Compound & Symmetry & Functional & Remark & Unit-cell volume (18 atoms) [Å³] & Volume per atom [Å³] \\
\hline
monoclinic Sn3TeSSe4 & Cm, no. 8 & PET-OMat-S (machine-learned potential) & doubtful: it relaxed to a cell whose proportions differ from the given one's by over 8% & 536.0 & 29.78 \\